zinc-blende Si0.5Ge0.5 (space group #216), (F_{i}–C_{Si}) defect complex, chemically ordered alloy by HSE06 (remark: C_Si–F_i(-1) can rearrange into a lower defect; shallow levels aren't counted) -> lowest charge at which the defect is stable -1 e